First-principles data

compound, symmetry, functional, result
LiNb2O4H, R-3m, rev-vdW-DF2, "unit cell volume (hexagonal axes, Z = 3) 226.6 Å³"
Cu3Zn, R-3m, PET-OMat-S (machine-learned potential), unit cell volume (hexagonal axes) 148.8 Å³; number of formula units Z 3
LiBe(CO3)F, R3, DFT (r2SCAN), "unit cell volume (hexagonal axes, Z = 3) 250.1 Å³"
SiO2, P6322, DFT (PBE), unit cell volume 195.4 Å³; number of formula units Z 4
Mg2SnSe4, I-42m, BLYP+D3(BJ), unit cell volume 379.5 Å³; number of formula units Z 2
chalcopyrite ZnSnP2, I-42d, DFT-LDA, unit cell volume 347.0 Å³; number of atoms in the cell 16; volume per atom 21.69 Å³
Al2SbAs, Pmn21, DFT-LDA, unit cell volume 201.8 Å³; number of formula units Z 2; volume per atom 25.22 Å³
Cs2AgSbCl6 double perovskite, Fm-3m, DFT (r2SCAN), unit cell volume 1223 Å³; number of formula units Z 4
TaSiC2, P-6m2, PET-OMat-S (machine-learned potential), unit cell volume (4 atoms) 48.19 Å³; volume per atom 12.05 Å³
Mg2ZnSSe2, Cmc21, DFT (r2SCAN), unit cell volume 572.7 Å³; number of formula units Z 4; volume per atom 23.86 Å³
GeC3O8, C2, DFT (PBEsol), unit cell volume 213.1 Å³; number of formula units Z 2
TaTi2Si3C6, P3m1, MS2, unit cell volume (Z = 1) 142.6 Å³
ZrTi3In2N2, P3m1, DFT (r2SCAN), unit cell volume 121.0 Å³; number of atoms in the cell 8
VTaC, P21/m, r2SCAN+SOC, unit cell volume 74.51 Å³; number of atoms in the cell 6; volume per atom 12.42 Å³
Pb2NaCuS2F2, P-4m2, DFT (r2SCAN), unit cell volume (8 atoms) 146.7 Å³
ordered InP0.5Sb0.5, R3m, SevenNet-0 (machine-learned potential), "unit cell volume (hexagonal axes, 12 atoms) 376.6 Å³; volume per atom 31.38 Å³"
As2O5, Pnna, hybrid DFT (HSE06), unit cell volume (56 atoms) 775.0 Å³
Ge, I-43m, r2SCAN+rVV10, unit cell volume 1140 Å³; number of atoms in the cell 46
Ir3Be5, Cmmm, DFT (PBE), unit cell volume (16 atoms) 165.9 Å³
In2SnO2, I4/mmm, r2SCAN+rVV10, unit cell volume (Z = 4) 407.8 Å³
Zr2CN, Pm, DFT-LDA, unit cell volume 192.0 Å³; number of formula units Z 4
Ca3AlSb3, Pnma, r2SCAN+rVV10, unit cell volume 820.1 Å³; number of atoms in the cell 28; volume per atom 29.29 Å³
GeSi2O6, C2, rigid-ion Morse (force field), unit cell volume (18 atoms) 247.2 Å³; volume per atom 13.73 Å³
Ba2AsSbO6, P4/mmm, DFT (PBEsol), unit cell volume 139.7 Å³; number of formula units Z 1